Computed values

Calculations on Lu2AsTe (space group R3m) with DFT (r2SCAN) yield an electron-phonon resistivity at 300 K of 46.9 μΩ·cm.